First-principles data

formula & symmetry & case & method & DMFT band gap in the paramagnetic phase [eV] & largest long-lived local moment of the paramagnet along a single axis from dynamical mean-field theory [μ_B] & largest instantaneous local magnetic moment along one axis from DMFT [μ_B] \\
\hline
nickel(II) metaborate (NiB$_2$O$_4$) & C2/c, No. 15 & double counting: following, bands: pbesol, kelvin: 600 & PBEsol+DMFT at 600 K, paramagnetic & 6.5 & 1.89 & 1.92 \\